Simulation summary

BN (P6_3mc, #186) was studied in r2SCAN, where its unit cell volume (Z = 8) equals 180.3 Å³ and its volume per atom equals 11.27 Å³.

Bi2OS2 (C2/m, #12) was studied in rVV10, where its conventional cell volume equals 480.6 Å³ and its number of formula units Z equals 4.

Ni11Si5 (Pm-3m, #221) was studied in HISS, where its conventional cell volume (Z = 1) equals 166.0 Å³ and its volume per atom equals 10.38 Å³.

Ga4N2PAs (Cm) was studied in PET-OMat-S (machine-learned potential), where its unit cell volume equals 267.8 Å³ and its number of formula units Z equals 2.

CoBe3 (Fm-3m, #225) was studied in r2SCAN, where its cell volume (Z = 4) equals 131.2 Å³.

Within HSE06, TaNb3Ni2 (Amm2, #38) is found to have a unit-cell volume of 183.0 Å³, a number of formula units Z of 2 and a volume per atom of 15.25 Å³.

CaOCl (C2/m, #12) was studied in r2SCAN, where its volume of the conventional unit cell (12 atoms) equals 243.9 Å³.

Within MACE-MPA-0 (machine-learned potential), CsRbInBiI6 (R3, #146) is found to have a volume of the unit cell (hexagonal axes) of 1546 Å³ and a number of atoms in the cell of 30.

AuInSe2 (P3m1, #156) was studied in PBE, where its volume of the unit cell equals 118.5 Å³ and its number of atoms in the cell equals 4.

ThZr5Ni2 (P2_1/m, #11) was studied in r2SCAN, where its volume of the unit cell equals 334.9 Å³ and its number of formula units Z equals 2.

Within r2SCAN, Ca2Sn3 (P4/mbm, #127) is found to have a unit cell volume of 292.1 Å³, a number of atoms in the cell of 10 and a volume per atom of 29.21 Å³.

Within r2SCAN, RbBiO2 (C2/c, #15) is found to have a unit cell volume (16 atoms) of 342.7 Å³.

MgCdGeSe4 (Imma) was studied in r2SCAN, where its volume of the unit cell (Z = 4) equals 683.2 Å³ and its volume per atom equals 24.40 Å³.

Within PBEsol, Ni (I4/mmm, #139) is found to have a unit cell volume (2 atoms) of 20.74 Å³.

Sc2O3 (Pbcn) was studied in r2SCAN, where its conventional cell volume equals 225.9 Å³, its number of atoms in the cell equals 20 and its volume per atom equals 11.29 Å³.

Within PBEsol, Cu5Fe (Cmmm, #65) is found to have a unit-cell volume of 136.7 Å³ and a number of formula units Z of 2.

SrZn2P2 (P-3m1, #164) was studied in PET-OMAD-S (machine-learned potential), where its volume of the unit cell equals 99.39 Å³ and its number of formula units Z equals 1.

Within r2SCAN, Fe3Co2NiSi2 (P-4m2, #115) is found to have a unit cell volume (Z = 1) of 88.24 Å³.

CdZn4Se4Te (R3m, #160) was studied in HSE06, where its conventional cell volume (hexagonal axes) equals 760.7 Å³ and its number of atoms in the cell equals 30.

Within HSE06, U3Sb2N2 (I4/mmm) is found to have a unit-cell volume of 307.9 Å³, a number of formula units Z of 2 and a volume per atom of 21.99 Å³.

Hf3Te2 (I4/mmm, #139) was studied in PBE, where its unit cell volume (10 atoms) equals 261.9 Å³.

TlCaMnBr6 (P-3) was studied in r²SCAN+U+rVV10, where its cell volume V equals 568.1 Å³ and its number of atoms in the cell equals 18.

Ga2AlAs3 (F222, #22) was studied in PET-OMat-S (machine-learned potential), where its volume of the unit cell (Z = 4) equals 460.0 Å³.

Within r2SCAN, NaGa(SeO4)2 (C2/m, #12) is found to have a unit-cell volume (Z = 2) of 311.5 Å³.

Within r2SCAN, Cs2SnGe (I-4c2, #120) is found to have a volume of the unit cell of 2773 Å³, a number of formula units Z of 16 and a volume per atom of 43.33 Å³.

LaIrAsO (P4/nmm, #129) was studied in PBEsol, where its volume of the unit cell (8 atoms) equals 140.7 Å³.

Within PET-OMAD-S (machine-learned potential), Cd5SSe4 (I-4m2, #119) is found to have a unit-cell volume (20 atoms) of 548.6 Å³.

Ca5RhPd4 (P4/mmm, #123) was studied in r2SCAN, where its unit cell volume equals 210.0 Å³, its number of formula units Z equals 1 and its volume per atom equals 21.00 Å³.

Pb2SnSe3 (Immm, #71) was studied in r²SCAN+rVV10, where its volume of the conventional unit cell equals 339.1 Å³ and its number of atoms in the cell equals 12.

Within r2SCAN, Sr2CaIn2As4 (C2/m, #12) is found to have a unit cell volume of 494.0 Å³ and a number of atoms in the cell of 18.

AgPdPb8 (C222, #21) was studied in r2SCAN, where its unit-cell volume (20 atoms) equals 570.7 Å³.

Within r2SCAN, Sn6Se2Te3S (C2, #5) is found to have a volume of the unit cell (24 atoms) of 723.2 Å³.